According to r2SCAN with HSE06 band edges, substitutional carbon on the oxygen site (CO) in B-tantalum(V) oxide [No. 15] (crystallographic site 8f, atomic coordinates (0.11, 0.45, 0.97)) has an unpaired electron number in the q = +4 state of 0.00, an unpaired electron number in the q = +2 state of 0.00, an unpaired electron number in the q = +1 state of 1, an unpaired electron number in the q = 0 state of 0.00 and an unpaired electron number in the q = -2 state of 0.00. According to r2SCAN+rVV10 with HSE06 band edges, a sulfur vacancy (VS) in Br2LaS2Sb [No. 14] (Wyck. 4e, frac. coords [0.16, 0.07, 0.81]) (remark: further charges may be stable) has an unpaired electron number in the q = +2 state of 0.00, an unpaired electron number in the q = +1 state of 1 and an unpaired electron number in the q = 0 state of 0.00. According to r2SCAN with HSE06 band edges, antisite tin on the tellurium sublattice (SnTe) in O8SnTe3 [No. 206] (remark: further charges may be stable) has an unpaired electron number in the q = 0 state of 0.00, an unpaired electron number in the q = -1 state of 1 and an unpaired electron number in the q = -2 state of 0.00. According to r2SCAN with HSE06 band edges, antisite hafnium on the magnesium sublattice (HfMg) in Hf2MgO5 [No. 63] has an unpaired electron number in the q = +2 state of 0.00, an unpaired electron number in the q = 0 state of 0.00, an unpaired electron number in the q = -1 state of 1, an unpaired electron number in the q = -2 state of 0.00, an unpaired electron number in the q = -3 state of 1 and an unpaired electron number in the q = -4 state of 0.00.